MnFeAs in P-62m; r²SCAN+DMFT at 600 K with no U on the anions and a fixed double counting; visible light transmittance of a 10 nm metal film (DMFT) 26 %; paramagnetic gap from the DMFT optics calculation 0.0 eV; conductivity spectral weight from 0 to 0.5 eV in DMFT, normalised to its band-theory value 93 %; DMFT-calculated linear absorption coefficient for 5000 nm light 19.6 per μm; reflectivity at 5000 nm (DMFT) 77 %; share of incident solar energy absorbed by a flat surface in DMFT 45.1 %
Dy₂Fe₃Ni in R3̄m; r²SCAN+DMFT at 600 K with a fixed double counting (remark: 4f levels left out); visible light transmittance of a 10 nm metal film (DMFT) 20 %; paramagnetic gap from the DMFT optics calculation 0.0 eV; conductivity spectral weight from 0 to 0.5 eV in DMFT, normalised to its band-theory value 108 %; DMFT-calculated linear absorption coefficient for 5000 nm light 28.9 per μm; reflectivity at 5000 nm (DMFT) 84 %; share of incident solar energy absorbed by a flat surface in DMFT 36.9 %